{"formula": "mackinawite (iron monosulfide)", "sg": "P4/nmm", "case": "at 300 K", "xc": "r2SCAN+rVV10", "a-axis lattice thermal conductivity [W/m·K]": 15, "lattice thermal conductivity along the b axis [W/m·K]": 15, "phonon thermal conductivity parallel to c [W/m·K]": 2.1, "experiment": "FeS (phase not stated): thermal conductivity 1.05 W/(m K)"}